With r²SCAN, we obtain for Rh$_{5}$Ru$_{4}$V$_{4}$ (I4/m) an unscreened free-electron (Drude) plasma energy of 3.44 eV, a smallest principal value of unscreened ħω_p of 3.11 eV, a lowest volume plasmon energy E$_{p}$ of 9.83 eV, a −ε$_{1}$/ε$_{2}$ at 633 nm of 0.15, a solar absorptivity of the opaque material of 28 % and a luminous transmittance T$_{lum}$ for a 10 nm thin film of 7 %.
Calculations on MgCu4Bi (F-43m) with r²SCAN yield an unscreened free-electron (Drude) plasma energy of 5.34 eV, a lowest volume plasmon energy E$_{p}$ of 14.56 eV, a −ε$_{1}$/ε$_{2}$ at 633 nm of 0.37, a solar absorptivity of the opaque material of 34 %, a luminous transmittance T$_{lum}$ for a 10 nm thin film of 19 % and an absorptive part ε$_{2}$ of the interband dielectric function averaged from 800 to 2500 nm of 44.
With r²SCAN, we obtain for OsDy$_{3}$ (Pnma) an unscreened free-electron (Drude) plasma energy of 2.11 eV, a lowest volume plasmon energy E$_{p}$ of 13.27 eV, a solar absorptivity of the opaque material of 44 %, a luminous transmittance T$_{lum}$ for a 10 nm thin film of 22 %, an energy width ΔE of the hyperbolic window of 0.00 eV and an absorptive part ε$_{2}$ of the interband dielectric function averaged from 800 to 2500 nm of 38.
With r²SCAN, we obtain for Zn$_{2}$Ni$_{9}$V (P4/mmm) an unscreened free-electron (Drude) plasma energy of 3.06 eV, a smallest principal value of unscreened ħω_p of 2.38 eV, a lowest volume plasmon energy E$_{p}$ of 11.51 eV, a −ε$_{1}$/ε$_{2}$ at 633 nm of 0.55, a solar absorptivity of the opaque material of 30 % and a luminous transmittance T$_{lum}$ for a 10 nm thin film of 15 %.
With r²SCAN, we obtain for AlZn$_{4}$Cu$_{3}$La$_{2}$ (P-4m2) an unscreened free-electron (Drude) plasma energy of 4.47 eV, a smallest principal value of unscreened ħω_p of 3.41 eV, a lowest volume plasmon energy E$_{p}$ of 12.85 eV, a −ε$_{1}$/ε$_{2}$ at 633 nm of 0.52, a solar absorptivity of the opaque material of 32 % and a luminous transmittance T$_{lum}$ for a 10 nm thin film of 31 %.
Calculations on IrRuMg$_{4}$Si$_{2}$ (P-6m2) with r²SCAN yield an unscreened free-electron (Drude) plasma energy of 5.31 eV, a smallest principal value of unscreened ħω_p of 1.90 eV, a lowest volume plasmon energy E$_{p}$ of 16.99 eV, a solar absorptivity of the opaque material of 48 % and an energy width ΔE of the hyperbolic window of 0.14 eV.
Calculations on NiFe$_{3}$Ti$_{4}$ (Pmmm) with r²SCAN yield an unscreened free-electron (Drude) plasma energy of 4.58 eV, a smallest principal value of unscreened ħω_p of 4.20 eV, a lowest volume plasmon energy E$_{p}$ of 15.65 eV, a solar absorptivity of the opaque material of 44 %, a luminous transmittance T$_{lum}$ for a 10 nm thin film of 22 % and an energy width ΔE of the hyperbolic window of 0.00 eV.
With r²SCAN, we obtain for AuAg$_{2}$Y$_{3}$ (P4/mmm) an unscreened free-electron (Drude) plasma energy of 4.97 eV, a smallest principal value of unscreened ħω_p of 4.73 eV, a lowest volume plasmon energy E$_{p}$ of 11.60 eV, a −ε$_{1}$/ε$_{2}$ at 633 nm of 0.68, a solar absorptivity of the opaque material of 38 % and a luminous transmittance T$_{lum}$ for a 10 nm thin film of 55 %.
With r²SCAN, we obtain for Mo$_{5}$VB$_{4}$ (P4/m) an unscreened free-electron (Drude) plasma energy of 5.01 eV, a smallest principal value of unscreened ħω_p of 3.79 eV, a −ε$_{1}$/ε$_{2}$ at 633 nm of 0.19, a solar absorptivity of the opaque material of 37 %, a luminous transmittance T$_{lum}$ for a 10 nm thin film of 21 % and an energy width ΔE of the hyperbolic window of 0.00 eV.
With r²SCAN, we obtain for Pt$_{2}$Sc$_{3}$Si$_{3}$ (Cmcm) an unscreened free-electron (Drude) plasma energy of 2.77 eV, a smallest principal value of unscreened ħω_p of 2.12 eV, a lowest volume plasmon energy E$_{p}$ of 16.84 eV, a solar absorptivity of the opaque material of 49 %, a luminous transmittance T$_{lum}$ for a 10 nm thin film of 28 % and an energy width ΔE of the hyperbolic window of 0.00 eV.
With r²SCAN, we obtain for Rh$_{3}$MgLa$_{2}$Ge$_{4}$ (P-4m2) an unscreened free-electron (Drude) plasma energy of 3.86 eV, a smallest principal value of unscreened ħω_p of 2.28 eV, a lowest volume plasmon energy E$_{p}$ of 14.92 eV, a −ε$_{1}$/ε$_{2}$ at 633 nm of 0.31, a solar absorptivity of the opaque material of 42 % and a luminous transmittance T$_{lum}$ for a 10 nm thin film of 39 %.
Calculations on PtFeO$_{4}$ (Cmmm) with r²SCAN+U yield an unscreened free-electron (Drude) plasma energy of 2.40 eV, a smallest principal value of unscreened ħω_p of 1.51 eV, a lowest volume plasmon energy E$_{p}$ of 1.09 eV, a width of the transparent region above the plasmon frequency of 0.00 eV, a solar absorptivity of the opaque material of 71 % and a luminous transmittance T$_{lum}$ for a 10 nm thin film of 67 %.
Calculations on Zn$_{4}$Co$_{5}$ (I4/mmm) with r²SCAN yield an unscreened free-electron (Drude) plasma energy of 5.73 eV, a lowest volume plasmon energy E$_{p}$ of 14.17 eV, a −ε$_{1}$/ε$_{2}$ at 633 nm of 0.38, a solar absorptivity of the opaque material of 35 %, a luminous transmittance T$_{lum}$ for a 10 nm thin film of 28 % and an energy width ΔE of the hyperbolic window of 0.00 eV.
With r²SCAN, we obtain for Ga$_{4}$Zn$_{2}$Ag$_{3}$ (P3m1) an unscreened free-electron (Drude) plasma energy of 7.32 eV, a smallest principal value of unscreened ħω_p of 6.41 eV, a lowest volume plasmon energy E$_{p}$ of 11.71 eV, a −ε$_{1}$/ε$_{2}$ at 633 nm of 1.2, a solar absorptivity of the opaque material of 17 % and a luminous transmittance T$_{lum}$ for a 10 nm thin film of 13 %.
Calculations on VNiAl (Cmcm) with r²SCAN yield an unscreened free-electron (Drude) plasma energy of 3.56 eV, a smallest principal value of unscreened ħω_p of 3.07 eV, a lowest volume plasmon energy E$_{p}$ of 17.63 eV, a solar absorptivity of the opaque material of 43 %, a luminous transmittance T$_{lum}$ for a 10 nm thin film of 21 % and an energy width ΔE of the hyperbolic window of 0.00 eV.
Calculations on Ba2AlTe3O12 (R-3m) with r²SCAN yield an unscreened free-electron (Drude) plasma energy of 2.09 eV, a lowest volume plasmon energy E$_{p}$ of 1.11 eV, an interband absorption onset energy of 0.67 eV, a width of the transparent region above the plasmon frequency of 3.17 eV, a solar absorptivity of the opaque material of 85 % and a luminous transmittance T$_{lum}$ for a 10 nm thin film of 98 %.